{"compound": "α-Bi2O5Se", "system": "interstitial hydrogen (H_{i}), optimal growth conditions for forming the defect", "method": "r2SCAN+rVV10 with HSE06 band edges", "formation energy ΔEf with the Fermi level at the center of the bandgap [eV]": 0.71}
{"compound": "GaAl2PSb2", "space_group": "P3m1", "method": "r2SCAN", "heat of formation [eV per atom]": -0.28}
{"compound": "AuSb2As", "space_group": "Pmm2", "method": "r2SCAN", "occupation n_5d per Au atom": 9.6, "DOS-weighted average of E − EF over occupied Au 5d states [eV]": -4.76, "occupation n_5s per Sb atom": 1.8, "DOS-weighted average of E − EF over occupied Sb 5s states [eV]": -9.12, "occupation n_5p per Sb atom": 3.2, "DOS-weighted average of E − EF over occupied Sb 5p states [eV]": -3.46}
{"compound": "Ir2SrB2", "space_group": "Fddd", "method": "r2SCAN", "elastic constant C44 [GPa]": 78.3, "elastic constant C55 [GPa]": 96.9, "elastic constant C66 [GPa]": 84.8}
{"compound": "Sc2V3O8", "space_group": "P-1", "system": "(010) surface, ending in O over O and ScV, from the bulk band edges", "method": "HSE06", "VBM depth below vacuum [eV]": 4.92}
{"compound": "Rh2CeSi", "space_group": "Cmcm", "method": "r2SCAN", "absorption cross section per particle volume (C_abs/V) for a small sphere immersed in water, 400 to 700 nm [μm²/μm³]": 13, "absorption cross section per particle volume (C_abs/V) for a small sphere immersed in water, 700 to 1350 nm [μm²/μm³]": 4.6}
{"compound": "BaYPdSe3", "space_group": "Pnma", "method": "r2SCAN+rVV10", "average QTAIM atomic volume of Ba [Å^3]": 26.8, "average QTAIM atomic volume of Y [Å^3]": 15.1, "average QTAIM atomic volume of Pd [Å^3]": 19.4, "average QTAIM atomic volume of Se [Å^3]": 33.0}
{"compound": "Lu4C3", "space_group": "I-43d", "system": "temperature: 300", "method": "r2SCAN", "highest principal lattice thermal conductivity (LTC) at 300 K from an r2SCAN phonon BTE calculation [W/m-K]": 5.25, "κL (avg., isotopically pure, 300 K, r2SCAN-BTE) [W/m-K]": 5.28, "four-phonon contribution to the total scattering rate of heat-carrying phonons at 300 K (BTE, r2SCAN) [%]": 20.8, "phonon mean free path at which the normalized cumulative κL reaches 0.5 (BTE with r2SCAN, T = 300 K) [nm]": 10.6, "BTE-calculated LTC along the a axis at 300 K using r2SCAN [W/m-K]": 5.25, "b-axis lattice thermal conductivity at 300 K from the Boltzmann transport equation with r2SCAN [W/m-K]": 5.25}
{"compound": "Ni3Rb2S4", "space_group": "Fmmm", "system": "absolute temperature 300 K", "method": "r2SCAN", "phonon thermal conductivity along the a axis [W/m-K]": 4.5, "κ_lat (b axis) [W/m-K]": 4.1, "c-axis lattice thermal conductivity [W/m-K]": 0.60}
{"compound": "ZnRh2Ta", "space_group": "I4/mmm", "method": "r2SCAN", "Fermi-level DOS including spin-orbit effects [per eV per atom]": 0.67, "cohesive energy with SOC [eV per atom]": 5.48}
{"compound": "Pt2BaGe", "space_group": "P63/mmc", "method": "PBEsol", "average volume per atom [Å3/atom]": 23.0}
{"compound": "Sr2MgPt3As4", "space_group": "P-4m2", "method": "r2SCAN", "interband imaginary permittivity ε″ at 0.5 eV": 50, "interband imaginary permittivity ε″ at 0.75 eV": 26, "interband imaginary permittivity ε″ at 1 eV": 31, "interband imaginary permittivity ε″ at 1.25 eV": 23, "interband imaginary permittivity ε″ at 1.5 eV": 16, "interband imaginary permittivity ε″ at 2 eV": 6.8}
{"compound": "ZnCa3O4", "space_group": "Pmn21", "system": "conduction-band electrons", "method": "HSE06 + spin-orbit coupling", "Seebeck coefficient S at T = 300 K and doping concentration 1e+18 cm⁻³ [μV/K]": -382, "Seebeck coefficient S at T = 300 K and doping concentration 1e+19 cm⁻³ [μV/K]": -193, "Seebeck coefficient S at T = 300 K and doping concentration 1e+20 cm⁻³ [μV/K]": -59}
{"compound": "PtRh3B2", "space_group": "Pm", "method": "r2SCAN", "ρλ along the worst axis [×10⁻¹⁶ Ω m²]": 13.6}
{"compound": "Fe2CaSi2B", "space_group": "P4/mmm", "method": "r2SCAN", "absorption cross section per particle volume (C_abs/V) for a small sphere immersed in water, 400 to 700 nm [μm²/μm³]": 13, "absorption cross section per particle volume (C_abs/V) for a small sphere immersed in water, 700 to 1350 nm [μm²/μm³]": 7.0}
{"compound": "Ni2YGe", "space_group": "P63/mmc", "method": "r2SCAN", "electric field gradient Vzz at Y [×10²¹ V/m²]": -5.60, "(Vxx − Vyy)/Vzz at the Y site": 0.00, "electric field gradient Vzz at Ni [×10²¹ V/m²]": 1.56, "(Vxx − Vyy)/Vzz at the Ni site": 0.00, "magnitude of e²qQ/h at the Ni site [MHz]": 6.13, "highest Ni NQR frequency [MHz]": 3.06}
{"compound": "KLiRhF6", "space_group": "P312", "system": "(11-20) surface, 10.5 Å film", "method": "HSE06", "theoretical band gap [eV]": 0.97}
{"compound": "CuSr", "space_group": "P63/mmc", "system": "(0001)-oriented surface, outermost layer Sr, subsurface 2 Cu", "method": "r2SCAN+rVV10", "vertical relaxation of surface strontium (negative towards the centre of the slab) [Å]": -0.03}
{"compound": "amorphous Sr-doped SiO2 (15 cation % Sr)", "method": "r2SCAN with HSE06's shift", "remark": "a learned potential made the glass", "theoretical Tauc band gap [eV]": 6.894, "n at 633 nm": 1.528}
{"compound": "GaZn4Sr2", "space_group": "P21/m", "method": "r2SCAN", "spectral width of the indefinite-permittivity range [eV]": 0.00, "mean imaginary dielectric constant ε₂ due to interband transitions at wavelengths of 800 to 2500 nm": 48}
{"compound": "TiLa3P5", "space_group": "P63/mcm", "method": "r2SCAN", "ħω_p (intraband, unscreened) [eV]": 3.33, "minimum unscreened plasma energy over polarizations [eV]": 1.85, "position of the lowest plasmon resonance [eV]": 15.28, "absorptance averaged over the solar spectrum in the opaque limit [%]": 54, "light transmittance τv of a 10 nm layer [%]": 30, "spectral width of the indefinite-permittivity range [eV]": 0.03}
{"compound": "Ta/4H-SiC(000-1) interface", "method": "r2SCAN", "interface energy per unit area [J/m²]": 0.95}
{"compound": "Ga2Zr4S", "space_group": "C2/m", "method": "r2SCAN", "bulk modulus K [GPa]": 123}
{"compound": "Ta(110) on WO3(001) (monoclinic tungsten trioxide structure)", "method": "r2SCAN+rVV10", "remark": "this method failed its lab check", "work of separation [J/m²]": 2.79, "effective work of adhesion min(W_sep, 2γ_metal) [J/m²]": 2.79, "contact angle (CA) [degrees]": 91}
{"compound": "ScTe3", "space_group": "P21/m", "method": "r2SCAN+rVV10", "average volume per atom [Å3/atom]": 29.9}
{"compound": "TiCu2Al/InP(110) interface", "method": "r2SCAN", "interface energy per unit area [J/m²]": 0.75}
{"compound": "β-InSe", "space_group": "P63/mmc", "system": "F on Se's site, in the growth that favours it most", "method": "r2SCAN+rVV10 with HSE06 band edges", "remark": "further charges may be stable", "defect formation energy of the +1 charge state for EF at the valence band edge [eV]": 0.47, "defect formation energy of the 0 charge state for EF at the valence band edge [eV]": 1.36, "defect formation energy of the -1 charge state for EF at the valence band edge [eV]": 2.16}
{"compound": "Ir2RbCs3Cl2Br10", "space_group": "Pmm2", "system": "P = 4 GPa", "method": "PBEsol", "average volume per atom [Å3/atom]": 26.5}
{"compound": "Cu2AgPd3", "space_group": "P-3m1", "system": "[11-20]–[0001] shear strain: +1.2%", "method": "PBEsol", "remark": "without LO-TO splitting", "highest Γ-point phonon frequency [1/cm]": 253}
{"compound": "P-3m1 PtSe2(0001) on Pn-3m Ag2O(110)", "method": "r2SCAN+rVV10", "remark": "this method failed a lab check: work of separation", "work of separation [J/m²]": 0.67}
{"compound": "MgMo3S4", "space_group": "P-1", "method": "r2SCAN", "bulk modulus K [GPa]": 93}
{"compound": "SnCuY3S7", "space_group": "P63", "method": "r2SCAN", "single-axis rms displacement u_rms (Y, 298 K) [Å]": 0.101, "single-axis rms displacement u_rms (Cu, 298 K) [Å]": 0.126, "single-axis rms displacement u_rms (Sn, 298 K) [Å]": 0.093, "single-axis rms displacement u_rms (S, 298 K) [Å]": 0.097}